Calculated properties

When Ba1 Ca1 S4 Sr2 (Cmmm) is calculated with CAM-B3LYP, the enthalpy of mixing ΔH_mix from the Cmmm end members BaSr3S4 and BaCa3S4 is -4.618 meV/atom.